DFT results

Formula & Space group & Case & Functional & Remark & Result \\
\hline
Y2IrSi3 & Fmmm & - & r2SCAN meta-GGA & - & reflectance at 450 nm 47 %; reflectance at 550 nm 45 %; reflectance at 633 nm 45 %; reflectance at 650 nm 45 % \\
InAl2P3 & Cc & - & Boltzmann equation in r2SCAN & - & off-diagonal share of the lattice thermal conductivity at 300 K from r2SCAN Boltzmann transport 0.00 %; r2SCAN Boltzmann-transport lattice thermal conductivity anisotropy (highest/lowest direction) at 300 K 1.21; lowest directional κ_L at 300 K (r2SCAN, phonon BTE) 21.69 W/(m·K); mean phonon Γ/ω at 300 K (r2SCAN BTE) 0.50 %; r2SCAN direction-averaged lattice thermal conductivity κ_L at 300 K 24.39 W/(m·K) \\
FeGa₂Se₄ & P4̄2m & - & r2SCAN meta-GGA & - & electron band mass 0.47 mₑ \\
ScNi4Bi & F-43m & - & r2SCAN meta-GGA & - & average partial charge on scandium by Bader partitioning 1.56 e; average partial charge on nickel by Bader partitioning -0.38 e; average partial charge on bismuth by Bader partitioning -0.03 e \\
K₂AgCoF₆ & P1̄ & - & r2SCAN+U & - & ρ 3.96 g/cm^3 \\
Mn₃TiSe₆ & R3 & - & r2SCAN meta-GGA & without LO-TO splitting & highest Γ-point phonon frequency 232 1/cm \\
La₃PdPt₂In₃ & P6̄2m & - & r2SCAN meta-GGA & - & main component V_zz of the EFG tensor at La -5.43 ×10²¹ V/m²; La NQCC (absolute value) 27.1 MHz; highest La NQR frequency 5.73 MHz; main component V_zz of the EFG tensor at Pd 3.49 ×10²¹ V/m²; electric field gradient asymmetry η at the palladium nucleus 0.00 \\
Li3MgO & Pm-3m & - & r2SCAN meta-GGA & - & ρ 1.469 g/cm^3; average nearest-neighbor distance ⟨d_NN⟩ 2.221 angstrom; cell length a 4.103 angstrom; average nearest-neighbor distance at the 2-coordinate Li site 2.051 angstrom \\
CdGeSe2 & P4/mmm & - & DFT (PBEsol) & - & ΔE_f -0.36 eV atom⁻¹ \\
Li3CuCl4 & R3m & - & DFT-LDA & - & C13 30.11 GPa; C33 51.80 GPa; C44 5.42 GPa; Voigt-Reuss-Hill Poisson ratio ν_VRH 0.415; polycrystalline longitudinal sound velocity 4.420 km s⁻¹; transverse wave speed c_T in a polycrystalline solid 1.687 km s⁻¹ \\
CsCe(CO₃)₂ & C2/c & - & HSE06 hybrid DFT & - & computed band gap 4.44 eV \\
Cs₂K₂NaReO₆ & C2/m & - & r2SCAN meta-GGA & - & main component V_zz of the EFG tensor at Re -11.4 ×10²¹ V/m²; electric field gradient asymmetry η at the rhenium nucleus 0.56; Re NQCC (absolute value) 537 MHz; highest Re NQR frequency 153 MHz \\
CuPtSe₄ & P2/m & - & r2SCAN meta-GGA & - & C44 28.8 GPa; C55 22.3 GPa; C66 39.0 GPa; C15 -2.1 GPa; C25 -15.2 GPa; C35 -9.9 GPa \\
LaNiPtAl₂ & P4/nmm & - & r2SCAN meta-GGA & - & imaginary dielectric function ε_2 (interband only) at 3 eV 8.2; imaginary dielectric function ε_2 (interband only) at 5 eV 6.2 \\
TiVO₃ & R3̄ & - & r2SCANh & - & ΔE_f -3.11 eV atom⁻¹ \\
Sc5SbSe4 & C2/m & - & r2SCAN meta-GGA & - & DOS near E_F (about ±0.4 eV) 0.569 states/eV per atom \\
Y(SeO₃)F & P1̄ & - & r2SCAN meta-GGA & - & B_0 37 GPa \\
MgBe₂N₂ & P3̄m1 & - & r2SCAN shifted to the HSE06 gap & - & photon energy hν at the 1 per micron onset of direct absorption 6.59 eV; computed absorption onset relative to the band gap 1.19 eV; photon energy hν at the 10 per micron onset of direct absorption 7.24 eV; coefficient of direct absorption for 589 nm light 0.00 per μm; photovoltaic efficiency limit of a 0.5 μm film from direct optical transitions 0.0 % \\
Cu₇In & Fm3̄m & - & r2SCAN meta-GGA & - & B_0 142 GPa \\
CrBO3 & R-3c & - & r2SCAN+U and HSE06 & - & static k value 7.9 \\
P41212 SiO2(001) on I4/mmm Ca4P2O(001) & - & - & r2SCAN+rVV10 with HSE06 band edges & - & VBO (SiO₂ − Ca₄P₂O) -4.60 eV; CBO (SiO₂ − Ca₄P₂O) 0.922 eV \\
Sr2PtO3 & Imm2 & - & r2SCAN+rVV10 & - & ΔE_f -2.27 eV atom⁻¹ \\
CS2 & P42/mnm & at 2 GPa & HSE06+BSE & - & E_B of the lowest-lying direct exciton 1.609 eV; lowest bright exciton energy 2.055 eV \\
RbMg₄Mn₆O₁₅ & Im3̄m & - & r2SCAN + SOC & - & m_L(Mn) with spins along the a direction -0.013 Bohr magnetons \\